Simulation summary

crystal, symmetry, theory, result
cubic cesium hexachloroselenate, "Fm-3m, No. 225", PET-OMat-S (machine-learned potential), conventional cell volume 1211 Å³; number of atoms in the cell 36
monoclinic Bi3SbS4F4, "Pm, No. 6", HSE06+D3(BJ), cell volume V (Z = 1) 215.8 Å³
AsTe2, C2, rev-vdW-DF2, unit-cell volume (Z = 4) 359.0 Å³
AuCu3-type YIn3, Pm-3m, PBE, conventional cell volume 100.6 Å³; number of formula units Z 1
rock-salt gadolinium phosphide, -, PBEsol, cell volume (Z = 4) 180.8 Å³
monoclinic Pd2Se2IBr3, "Pm, No. 6", rVV10, volume of the unit cell 209.7 Å³; number of atoms in the cell 8
AgNi2Sn4, R-3m, LDA, "conventional cell volume (hexagonal axes, 21 atoms) 399.7 Å³"
Sc5Ti3Mo2B14C3, P3m1, r2SCAN, volume of the conventional unit cell (Z = 1) 261.4 Å³
tetragonal calcium diazenide, "I4/mmm, No. 139", PBEsol, unit-cell volume (6 atoms) 74.51 Å³
cubic PdAg3, "Pm-3m, No. 221", EAM (force field), conventional cell volume (4 atoms) 65.37 Å³
monoclinic C16H6Cl2N4, "P21/c, No. 14", rVV10, unit cell volume (56 atoms) 622.4 Å³
In2PSb, I-42d, LDA, unit cell volume (16 atoms) 463.2 Å³